First-principles data

Calculations on o-MgB12C2 (for T = 300 K) with r2SCAN yield a κL of 39 W m⁻¹ K⁻¹, a lattice contribution to thermal conductivity in the isotopically pure limit of 45 W m⁻¹ K⁻¹, a lattice thermal conductivity including grain-boundary scattering (100 nm grains) of 18 W m⁻¹ K⁻¹, a lattice thermal diffusivity (D_lat) of 16 mm²/s, a heat capacity at constant volume (Cv) of 2.48 MJ/(m³ K) and a Cv-weighted anharmonic phonon linewidth as % of frequency of 0.31.

With r2SCAN, we obtain for β-Ba3YB3O9 (for T = 600 K) a κL along a of 0.97 W m⁻¹ K⁻¹, a lattice thermal conductivity κl in the b direction of 0.97 W m⁻¹ K⁻¹ and a lattice thermal conductivity along the c axis of 1.2 W m⁻¹ K⁻¹.

Calculations on β-lithium beryllium silicate (for T = 300 K) with r2SCAN yield a κL along a of 28 W m⁻¹ K⁻¹, a lattice thermal conductivity κl in the b direction of 26 W m⁻¹ K⁻¹ and a lattice thermal conductivity along the c axis of 28 W m⁻¹ K⁻¹.

Calculations on InIrO4 in P21/c (at 600 K) with r2SCAN yield a κL along a of 6.8 W m⁻¹ K⁻¹, a lattice thermal conductivity κl in the b direction of 6.6 W m⁻¹ K⁻¹ and a lattice thermal conductivity along the c axis of 7.9 W m⁻¹ K⁻¹.

Calculations on Nb2S9 in P-1, no. 2 (for T = 600 K) with r2SCAN+rVV10 yield a κL of 1.3 W m⁻¹ K⁻¹, a lattice contribution to thermal conductivity in the isotopically pure limit of 1.3 W m⁻¹ K⁻¹, a lattice thermal conductivity including grain-boundary scattering (100 nm grains) of 1.1 W m⁻¹ K⁻¹, a lattice thermal diffusivity (D_lat) of 0.75 mm²/s, a heat capacity at constant volume (Cv) of 1.78 MJ/(m³ K) and a Cv-weighted anharmonic phonon linewidth as % of frequency of 3.6.

Calculations on Rh4GaLiO8 in F-43m, no. 216 (for T = 600 K) with r2SCAN yield a κL of 22 W m⁻¹ K⁻¹, a lattice contribution to thermal conductivity in the isotopically pure limit of 22 W m⁻¹ K⁻¹, a lattice thermal conductivity including grain-boundary scattering (100 nm grains) of 11 W m⁻¹ K⁻¹, a lattice thermal diffusivity (D_lat) of 6.3 mm²/s, a heat capacity at constant volume (Cv) of 3.50 MJ/(m³ K) and a Cv-weighted anharmonic phonon linewidth as % of frequency of 1.6.

With r2SCAN, we obtain for Cu2LuO4 in C2/c, no. 15 (for T = 300 K) a κL along a of 14 W m⁻¹ K⁻¹, a lattice thermal conductivity κl in the b direction of 14 W m⁻¹ K⁻¹ and a lattice thermal conductivity along the c axis of 15 W m⁻¹ K⁻¹.

With r2SCAN, we obtain for ZrBa6O8 in Fm-3m, no. 225 (for T = 300 K) a κL of 1.8 W m⁻¹ K⁻¹, a lattice contribution to thermal conductivity in the isotopically pure limit of 1.8 W m⁻¹ K⁻¹, a lattice thermal conductivity including grain-boundary scattering (100 nm grains) of 1.5 W m⁻¹ K⁻¹, a lattice thermal diffusivity (D_lat) of 1.0 mm²/s, a heat capacity at constant volume (Cv) of 1.79 MJ/(m³ K) and a Cv-weighted anharmonic phonon linewidth as % of frequency of 6.3.

With r2SCAN+rVV10, we obtain for Cs2Hg3Ge2S8 in P-1 (at 300 K) a κL of 0.44 W m⁻¹ K⁻¹, a lattice contribution to thermal conductivity in the isotopically pure limit of 0.44 W m⁻¹ K⁻¹, a lattice thermal conductivity including grain-boundary scattering (100 nm grains) of 0.38 W m⁻¹ K⁻¹, a lattice thermal diffusivity (D_lat) of 0.32 mm²/s, a heat capacity at constant volume (Cv) of 1.37 MJ/(m³ K) and a Cv-weighted anharmonic phonon linewidth as % of frequency of 5.4.

With r2SCAN, we obtain for YbClF in P4/nmm (at 300 K) a κL along a of 3.5 W m⁻¹ K⁻¹, a lattice thermal conductivity κl in the b direction of 3.5 W m⁻¹ K⁻¹ and a lattice thermal conductivity along the c axis of 1.5 W m⁻¹ K⁻¹.

With r2SCAN+rVV10, we obtain for LaScSe3 in Pnma (at 600 K) a κL of 0.92 W m⁻¹ K⁻¹, a lattice contribution to thermal conductivity in the isotopically pure limit of 0.92 W m⁻¹ K⁻¹, a lattice thermal conductivity including grain-boundary scattering (100 nm grains) of 0.85 W m⁻¹ K⁻¹, a lattice thermal diffusivity (D_lat) of 0.55 mm²/s, a heat capacity at constant volume (Cv) of 1.68 MJ/(m³ K) and a Cv-weighted anharmonic phonon linewidth as % of frequency of 4.0.

Calculations on BiSrBa3O6 in R-3, no. 148 (for T = 300 K) with r2SCAN yield a κL along a of 1.1 W m⁻¹ K⁻¹, a lattice thermal conductivity κl in the b direction of 1.1 W m⁻¹ K⁻¹ and a lattice thermal conductivity along the c axis of 1.5 W m⁻¹ K⁻¹.

With r2SCAN, we obtain for OsAl2 in I4/mmm (at 600 K) a κL along a of 11 W m⁻¹ K⁻¹, a lattice thermal conductivity κl in the b direction of 11 W m⁻¹ K⁻¹ and a lattice thermal conductivity along the c axis of 11 W m⁻¹ K⁻¹.

With r2SCAN+rVV10, we obtain for strontium selenogallate in Cccm, no. 66 (for T = 600 K) a κL along a of 2.1 W m⁻¹ K⁻¹, a lattice thermal conductivity κl in the b direction of 1.0 W m⁻¹ K⁻¹ and a lattice thermal conductivity along the c axis of 1.0 W m⁻¹ K⁻¹.

Calculations on CdMgS2 in P3m1, no. 156 (for T = 300 K) with r2SCAN yield a κL along a of 15 W m⁻¹ K⁻¹, a lattice thermal conductivity κl in the b direction of 15 W m⁻¹ K⁻¹ and a lattice thermal conductivity along the c axis of 11 W m⁻¹ K⁻¹.

Calculations on Mg2Ga2Se2S3 in P-3m1 (at 600 K) with r2SCAN+rVV10 yield a κL along a of 5.1 W m⁻¹ K⁻¹ and a lattice thermal conductivity κl in the b direction of 5.1 W m⁻¹ K⁻¹.